DFT results

formula & symmetry & functional & remark & result \\
\hline
Au4Al3 & I4/mmm & DFT-PBEsol & - & unit cell volume (14 atoms) 227.3 Å³; volume per atom 16.23 Å³ \\
AlAgTe$_2$ & P$\bar{4}$2$_1$m, tetragonal & DFT-PBE & - & unit cell volume (8 atoms) 210.5 Å³ \\
AlB$_2$N$_2$P & P3m1, trigonal & DFT-r2SCAN & - & unit cell volume (Z = 2) 113.6 Å³ \\
Y6GaSi2 & Immm & DFT-r2SCAN & - & unit cell volume 928.8 Å³; number of formula units Z 4 \\
LaAsSb & P4/nmm & DFT-r2SCAN & - & unit cell volume 166.7 Å³; number of formula units Z 2; volume per atom 27.79 Å³ \\
Mn$_2$Bi & P4/nmm, tetragonal & DFT-r2SCAN & not the ground state & unit cell volume (Z = 2) 121.4 Å³ \\
SrO4 & C2/c & DFT-PBEsol & - & unit cell volume (20 atoms) 243.4 Å³ \\
W4Nb3Mo & Cm & N12 & - & unit cell volume 260.9 Å³; number of atoms in the cell 16; volume per atom 16.30 Å³ \\
Cd2SCl2 & P-3m1 & HSE06+D3 & - & unit cell volume (5 atoms) 111.5 Å³ \\
AlZr4InC2 & P-6m2 & OFR2 & - & unit cell volume 141.1 Å³; number of formula units Z 1 \\
face-centered cubic iridium & - & DFT-PBE & - & unit cell volume 58.14 Å³; number of atoms in the cell 4; volume per atom 14.54 Å³ \\
CePdGa$_6$ & P4/mmm, tetragonal & DFT-PBE & - & unit cell volume 152.6 Å³; number of atoms in the cell 8; volume per atom 19.07 Å³ \\